Task: estimate the r2SCAN meta-GGA result for CaSnO2S (space group P4mm).
Answer: volume of the unit cell 85.45 Å³ and number of atoms in the cell 5

Task: estimate the DFT-LDA result for PbCdS2 (space group P4/mmm).
Answer: volume of the unit cell 89.53 Å³ and number of formula units Z 1

Q: What does vdW-DF-cx give for VTaS5 (space group Amm2)?
A: The volume of the unit cell is 323.3 Å³ and the number of atoms in the cell is 14.

Task: estimate the MACE-MPA-0 (machine-learned potential) result for Na2KPOS3 (space group Cm).
Answer: volume of the unit cell (Z = 2) 368.0 Å³

Q: What does r2SCAN meta-GGA give for AmPt6B2 (space group P6/mmm)?
A: The volume of the unit cell is 149.7 Å³ and the number of atoms in the cell is 9.

Task: estimate the r2SCAN meta-GGA result for CdAgCs2F6 (space group I4/mmm).
Answer: volume of the unit cell 361.4 Å³ and number of atoms in the cell 20

Q: What does DFT (PBEsol) give for Ni2CaSrC2 (space group Fmmm)?
A: The volume of the unit cell is 787.5 Å³ and the number of atoms in the cell is 48.

Task: estimate the PBE+D3(BJ) result for brucite (H2MgO2).
Answer: volume of the unit cell (5 atoms) 39.41 Å³

Task: estimate the r2SCAN meta-GGA result for AgRuTaO6 (space group P312).
Answer: volume of the unit cell 110.2 Å³, number of atoms in the cell 9 and volume per atom 12.24 Å³

Task: estimate the B3LYP result for AgPdI3O9 (space group P-1) (remark: it relaxed far from the starting structure).
Answer: volume of the unit cell 512.7 Å³ and number of formula units Z 2

Task: estimate the DFT (PBEsol) result for ordered CdSe0.75S0.25 (space group P-43m).
Answer: volume of the unit cell 218.7 Å³, number of atoms in the cell 8 and volume per atom 27.34 Å³

Q: What does PET-OMat-S (machine-learned potential) give for CoTa (space group Cmcm)?
A: The volume of the unit cell is 341.3 Å³, the number of atoms in the cell is 24 and the volume per atom is 14.22 Å³.